First-principles data

With r2SCAN and r2SCAN+rVV10, we obtain for HgRb₂SnTe₄ in I4̄2m (remark: signs depend on the cell's orientation) a Pockels coefficient r41 of 8.40 pm/V and a Pockels coefficient r63 of 7.96 pm/V.

Calculations on silicon monotelluride in Cmc2₁ with r2SCAN and r2SCAN+rVV10 (remark: signs depend on the cell's orientation) yield a Pockels coefficient r33 of 28.6 pm/V, a Pockels coefficient r23 of 8.99 pm/V, a Pockels coefficient r42 of 4.55 pm/V, a Pockels coefficient r51 of 1.24 pm/V and a Pockels coefficient r13 of 0.37 pm/V.